[r2SCAN] cubic perovskite yttrium monoaluminate: unit cell volume = 49.90 Å³, number of atoms in the cell = 5
[r2SCAN] Ca3BaSi2O8 (P-3m1, trigonal): unit cell volume (14 atoms) = 191.5 Å³, volume per atom = 13.68 Å³